Simulation summary

Formula, Space group, Functional, Result
ordered Hf₀.₅Ti₀.₅As, P6̄m2, r²SCAN, energy above hull 3 meV/atom; cohesive energy 5.30 eV/atom; states at Fermi level 0.39 per eV per atom; unenhanced Sommerfeld coefficient 1.86 mJ/(mol K²); density 8.43 g/cm³; formation energy with spin-orbit coupling -1.103 eV/atom
MnRuSe2, P-4m2, r²SCAN+rVV10, energy above hull 312 meV/atom; cohesive energy 4.25 eV/atom; states at Fermi level 0.39 per eV per atom; unenhanced Sommerfeld coefficient 3.68 mJ/(mol K²); density 6.38 g/cm³